Simulation summary

| Formula | Space group | Theory | Reflectance (450 nm) [%] | Reflectance (550 nm) [%] | Reflectance (633 nm) [%] | Reflectance (650 nm) [%] |
|---|---|---|---|---|---|---|
| ZrAlSb2 | Amm2, no. 38 | DFT (r2SCAN) | 51 | 49 | 48 | 48 |
| ZnAl | R-3m, no. 166 | DFT (r2SCAN) | 85 | 79 | 75 | 75 |
| CaRu2GeSi | I4mm | DFT (r2SCAN) | 39 | 46 | 45 | 46 |
| FePt4 | I4/m, no. 87 | DFT (r2SCAN) | 67 | 69 | 70 | 71 |
| Y4PS2 | C2/m, no. 12 | DFT (r2SCAN) | 29 | 35 | 37 | 38 |
| Ca2MgCu4Ga3 | P-4m2, no. 115 | DFT (r2SCAN) | 63 | 75 | 74 | 76 |
| Nb2Rh9Pd | P4/mmm | DFT (r2SCAN) | 65 | 69 | 69 | 68 |
| SrGaGe | P3m1, no. 156 | DFT (r2SCAN) | 39 | 45 | 40 | 39 |